Calculations on Mg30MnVO32 (P4/mmm) with r2SCAN+U yield a magnitude of CQ(V) of 1.93 MHz and a max. NQR freq. (V) of 0.413 MHz. Calculations on Cr4GeTe8 (F-43m, no. 216) (at 600 K) with r2SCAN+rVV10 yield a third-order force as a percentage of the second-order force for classical thermal displacements of 29, a percentage share of four-phonon interactions in the scattering of heat-conducting phonons of 10 and a coherences' conductivity κC as a percentage of total lattice thermal conductivity of 5. Calculations on PdCu3Au2 (Cmmm, no. 65) with r2SCAN yield a shortest Pd–Cu distance of 2.61 angstrom and a shortest Cu–Au distance of 2.64 angstrom. Calculations on WNb4 (C2/m, no. 12) with r2SCAN yield a volume of 17.5 Å^3/atom. Calculations on La4O4S3 (Amm2) with r2SCAN yield an enthalpy of formation of -3.15 eV atom⁻¹. Calculations on CrPd15Sb4 (P4/mmm, no. 123) with r2SCAN yield an electronic density of states at the Fermi level N(EF) of 0.41 per eV per atom. Calculations on Au4In2BiSb (I4/mmm) with HSE06 yield a theoretical energy band gap of 0.00 eV. With r2SCAN, we obtain for LaYRu (P21/c, no. 14) an avg. Bader vol. (La) of 27.7 Å^3, an avg. Bader vol. (Y) of 22.1 Å^3 and an avg. Bader vol. (Ru) of 38.2 Å^3. Calculations on Ta2V3Re (R-3m) with r2SCAN yield a volume of 15.2 Å^3/atom. With r2SCAN+rVV10, we obtain for a-Ga0.29In0.29Sn0.28Hf0.14O1.71 (remark: a learned potential made the glass) a dens. of 6.767 g/cc, a Young modulus of 119.027 GPa, an average coordination number of the cations of 5.524, a mean bond length of 2.058 angstrom and a formation energy E_f of -2.114 eV atom⁻¹. With HSE06 + SOC, we obtain for electrons in Ca3Ga2Ge4O14 (C2, no. 5) a S at carrier concentration 1e+18 cm⁻³ and T = 900 K of -514 μV/K, a S at carrier concentration 1e+19 cm⁻³ and T = 900 K of -318 μV/K and a S at carrier concentration 1e+20 cm⁻³ and T = 900 K of -140 μV/K. Calculations on YRu4Sn6 (I-42m, no. 121) with r2SCAN yield a percentage lattice strain Δa/a at 1% volume dilatation of 0.35 and a percentage change in lattice constant c for a volume change of 1% of 0.31.